Simulation summary

Task: estimate the r2SCAN+rVV10, averaged at 300 K result for SnGe2O6 in C2/c.
Answer: ⟨m_h*⟩ 3.14 m0

Q: What does r2SCAN+rVV10, averaged at 300 K give for ZnK2F4 in No. 139?
A: The ⟨m_h*⟩ is 1.29 m0.

Task: estimate the r2SCAN+rVV10, without spin-orbit coupling, averaged at 300 K, over all directions result for WBa6H6O6 in No. 148.
Answer: ⟨m_h*⟩ 0.89 m0

Q: What does r2SCAN+rVV10, averaged at 300 K give for HoSbO4 in No. 2?
A: The ⟨m_h*⟩ is 10.95 m0.

Task: estimate the r2SCAN, without spin-orbit coupling, averaged at 300 K, over all directions result for NbAgRb2Se4 in No. 70.
Answer: ⟨m_h*⟩ 1.55 m0